First-principles data

Ag3BO3 (R-3c) / hybrid DFT (HSE06) / net moment per formula unit: 0.00 μB
Mn₂FeCo₉ (#123) / r2SCAN+rVV10 (remark: another spin order may be lower) / net moment per formula unit: 25.44 μB
BaCeO3 (Pnma) / DFT (r2SCAN) / net moment per formula unit: 0.00 μB
Fe₂Co₃MnNi₂ (#65) / DFT-PBEsol (remark: not the ground state) / net moment per formula unit: 10.60 μB
PH₂Cl₂ (#1) / r2SCAN+D4 / net moment per formula unit: 0.00 μB
OsSbAs (#14) / DFT (r2SCAN) / net moment per formula unit: 0.00 μB
Ra₂ScPuO₆ (#225) / DFT (r2SCAN) / net moment per formula unit: 0.00 μB
GaZrS₂ (#194) / DFT (r2SCAN) / net moment per formula unit: 0.00 μB